Computed values

1. fcc Li: DFT-LDA volume of the unit cell 76.36 Å³, number of atoms in the cell 4, volume per atom 19.09 Å³
2. IrPd2Al4 in Cmmm: rev-vdW-DF2 unit cell volume (Z = 2) 215.1 Å³
3. ZrAgTeSe in R3m: PET-OMAD-S (machine-learned potential) cell volume V (hexagonal axes, 12 atoms) 274.7 Å³, volume per atom 22.90 Å³
4. Sr3Au8 in Immm: r2SCAN meta-GGA volume of the unit cell (22 atoms) 524.5 Å³
5. CuRhF6 in P312: r2SCAN meta-GGA unit-cell volume 87.68 Å³, number of atoms in the cell 8
6. Ag3Cu4F12 in C2/m: r2SCAN+U unit cell volume 494.8 Å³, number of atoms in the cell 38
7. SrSnO2 in Pmmn: GGA-PBEsol volume of the unit cell 163.5 Å³, number of atoms in the cell 8
8. Mg4CrRhV6O16 in R-3m: r2SCAN meta-GGA unit cell volume (hexagonal axes, 84 atoms) 891.2 Å³
9. La2Sc2InN5 in R3m: PET-OMat-S (machine-learned potential) unit cell volume (hexagonal axes) 434.3 Å³, number of formula units Z 3
10. Cs2K2CdAs2 in R-3m: SevenNet-l3i5 (machine-learned potential) volume of the conventional unit cell (hexagonal axes) 948.4 Å³, number of atoms in the cell 21, volume per atom 45.16 Å³
11. ScNaNb2O7 in C2: r2SCAN meta-GGA cell volume V (Z = 2) 320.1 Å³
12. LiCoO2 in Fd-3m: HSE06 hybrid DFT volume of the conventional unit cell 502.4 Å³, number of formula units Z 16
13. Hf5Ru6Zn in Immm: r2SCAN meta-GGA volume of the conventional unit cell (24 atoms) 390.0 Å³, volume per atom 16.25 Å³
14. TaWCN in Cm: MACE-MPA-0 (machine-learned potential) conventional cell volume 169.9 Å³, number of atoms in the cell 16
15. Zr3Si in P42/n: r2SCAN meta-GGA unit-cell volume (32 atoms) 660.8 Å³, volume per atom 20.65 Å³
16. Mn5CoNi in R3m: r2SCAN meta-GGA volume of the unit cell (hexagonal axes) 217.5 Å³, number of formula units Z 3